Computed values

r2SCAN predicts that BaPt2SbAs in P2_1/m, No. 11 has an ω_p of 4.10 eV, a root mean square (RMS) electron velocity on the Fermi surface of 5.53 ×10⁵ m/s, a product of resistivity and mean free path of 17.8 ×10⁻¹⁶ Ω m², a min. plasma freq. of 1.99 eV, a max. plasma freq. of 4.93 eV and a ρ × λ (best axis) of 12.6 ×10⁻¹⁶ Ω m².
r²SCAN+rVV10 predicts that lithium(100) (Im-3m)/Nb3Au(100) (Pm-3n) has an ideal work of separation of 2.23 J/m^2, a shortest distance across the interface of 2.56 Å and a Φ(Li) − Φ(Nb3Au) of -1.48 eV.
LDA predicts that CuYSn in P6_3mc, No. 186 has an electronic density of states near the Fermi level (within about 0.2 eV) of 0.164 states/eV per atom.
PBEsol predicts that Zr3ZnGa3Ge2 in P-62m, No. 189 has a minimum optical phonon frequency ω_min at the Γ point (imaginary modes negative) of 82.42 1/cm.
r2SCAN gives V2Mn in I4/mmm a volume of 12 Å³/atom.
In the lab, RbCl (Fm-3m) shows a bulk modulus of 15.6 GPa (rocksalt, 293 K). PBEsol gives rock-salt RbCl in Fm-3m, No. 225 an incompressibility of 16 GPa.
r²SCAN+rVV10 predicts that NiSe2 in P-3m1, No. 164 has an EFG V_zz (Ni) of 0.80 ×10²¹ V/m², an EFG asymmetry parameter η at the Ni site of 0.00, an abs(C_Q) for Ni of 3.14 MHz, a highest Ni NQR frequency of 1.57 MHz, an EFG V_zz (Se) of 6.17 ×10²¹ V/m² and an EFG asymmetry parameter η at the Se site of 0.00.
r2SCAN gives CaAg4F6 in P1, No. 1 an elastic stiffness constant C45 of -1.7 GPa, an elastic stiffness constant C46 of -0.6 GPa and an elastic stiffness constant C56 of 8.2 GPa.
r2SCAN predicts that glassy (Ti0.49Zr0.37Hf0.14)O2 (remark: a learned potential made the glass) has a static dielectric constant of 26.668.
HSE06+D3(BJ) gives HfTaSe4 in P-3m1, No. 164 an electronic density of states near the Fermi level (within about 0.2 eV) of 0.311 states/eV per atom.
r2SCAN predicts that ScTi2V in P4/mmm, No. 123 has a N(E_F) of 0.80 per eV per atom.
r²SCAN+rVV10 gives CsLi2BaCl5 in P4/mmm a ΔE_hull of 4 meV per atom, a cohesive energy E_c of 3.89 eV/atom and a density of 3.24 g cm⁻³.
r2SCAN gives La2RhPd3In2 in P3m1 (remark: metallic, and in good metals electrons carry most of the heat) a Pugh's ratio B/G of 2.97, a longitudinal elastic wave velocity (v_l) of 3.79 km/s, a transverse acoustic velocity of 1.83 km/s, a mean sound velocity v_m of 2.05 km/s, a Debye temp. of 219 K and a minimum lattice contribution to the thermal conductivity of 0.53 W/(m·K).
PBEsol predicts that the (100) surface of LuCoO3 perovskite in Pnma (10.8 Å film) has a surface electron affinity (EA) of 4.9 eV.
r2SCAN predicts that Na2PdP2O7 in C2/c (at 600 K) has a κ_L along a of 1.2 W/(m·K), a κ_L along b of 1.0 W/(m·K) and a κ_L,c of 1.3 W/(m·K).
r²SCAN+rVV10 predicts that the vanadium(110)/1L molybdenum diselenide contact has an unrelaxed separation energy per unit area of 1.84 J/m^2, a vertical distance between the monolayer and the surface of 2.25 Å, a contact work function of 4.92 eV and a ΔE_vac on adding the sheet of -0.357 eV.